| Formula | Functional | Remark | Result |
|---|---|---|---|
| I4$_{1}$/amd HfSiO$_{4}$(110)/C2/m MgV$_{2}$O$_{6}$(001) interface | r2SCAN+rVV10 | - | interfacial work of separation 1.07 J m-2; shortest nearest-neighbor distance across the interface 1.77 angstrom; interfacial dipole shift 1.36 eV |
| Fm-3m KF(100)/C2/m Sc$_{2}$Si$_{2}$O$_{7}$(110) interface | r2SCAN+rVV10 | - | interfacial work of separation 0.696 J m-2; shortest nearest-neighbor distance across the interface 2.07 angstrom; interfacial dipole shift -2.93 eV |
| R-3m YOF(01-12)/P4mm PbTiO$_{3}$(100) interface | r2SCAN+rVV10 | - | interfacial work of separation 1.36 J m-2; shortest nearest-neighbor distance across the interface 1.83 angstrom; interfacial dipole shift -0.250 eV |
| P6$_{3}$/mmc GaSe(0001)/I4$_{1}$/amd ScPO$_{4}$(100) interface | r2SCAN+rVV10 | - | interfacial work of separation 0.260 J m-2; shortest nearest-neighbor distance across the interface 3.15 angstrom; interfacial dipole shift -0.0362 eV |
| P63/mcm Zr5Ge3(0001) on Fm-3m Ac(111) | r2SCAN+rVV10 | - | interfacial work of separation 2.22 J m-2; shortest nearest-neighbor distance across the interface 3.05 angstrom; Φ(Zr$_{5}$Ge$_{3}$) − Φ(Ac) -0.07 eV |
| β-gallia-type Ga$_{2}$O$_{3}$(100) with a Sn(100) overlayer | r2SCAN+rVV10 | this method failed a lab check: a work of adhesion's change between two substrates | interfacial work of separation 0.410 J m-2; W$_{ad}$ (capped at 2γ_metal) 0.414 J m-2; wetting angle θ 108 degrees |
| P-1 In4Sn3O12(001) on P-3m1 CaMg2Bi2(0001) | r2SCAN+rVV10 | - | interfacial work of separation 2.15 J m-2; shortest nearest-neighbor distance across the interface 1.92 angstrom |
| Pm-3m Ca3PN(110) on I-42d CuGaSe2(110) | r2SCAN+rVV10 | - | interfacial work of separation 1.10 J m-2; shortest nearest-neighbor distance across the interface 1.85 angstrom |
| PdCoO$_{2}$(01−12) with a Fe(110) overlayer | r2SCAN+rVV10 | - | interfacial work of separation 3.31 J m-2; W$_{ad}$ (capped at 2γ_metal) 3.31 J m-2; wetting angle θ 80 degrees; interfacial separation 1.61 angstrom |
| C2/c GdNbO4(010) on P63/mmc BN(0001) | r2SCAN+rVV10 | - | interfacial work of separation 0.31 J m-2; shortest nearest-neighbor distance across the interface 2.91 angstrom; interfacial dipole shift 0.18 eV |
| Fm-3m PrH2(111) on Im-3m Fe(111) | r2SCAN+rVV10 | - | interfacial work of separation 2.85 J m-2; shortest nearest-neighbor distance across the interface 1.74 angstrom; Φ(PrH$_{2}$) − Φ(Fe) -1.08 eV |
| Cmcm Ca$_{3}$VN$_{3}$(001)/I4/m Ga$_{2}$Te$_{5}$(101) interface | r2SCAN+rVV10 | - | interfacial work of separation 1.12 J m-2; shortest nearest-neighbor distance across the interface 2.01 angstrom; interfacial dipole shift -1.83 eV |
| Pm-3m FeCo(110) on P63/mmc YSF(0001) | r2SCAN+rVV10 | this method failed a lab check: work of separation | interfacial work of separation 0.69 J m-2 |
| Pm-3m TiRe(111)/P-6m2 WC(10-11) interface | r2SCAN+rVV10 | - | interfacial work of separation 5.84 J m-2; shortest nearest-neighbor distance across the interface 2.06 angstrom; Φ(TiRe) − Φ(WC) 0.220 eV |
| Sr$_{2}$TiO$_{4}$(001) with a Ru(0001) overlayer | r2SCAN+rVV10 | the interface didn't stay intact; this method failed a lab check: a work of adhesion's change between two substrates | interfacial work of separation 1.00 J m-2; W$_{ad}$ (capped at 2γ_metal) 1.00 J m-2; wetting angle θ 134 degrees |
| Fm-3m RbCl(100)/I4/mmm BaO$_{2}$(001) interface | r2SCAN+rVV10 | - | interfacial work of separation 0.30 J m-2; shortest nearest-neighbor distance across the interface 2.72 angstrom; interfacial dipole shift -0.12 eV |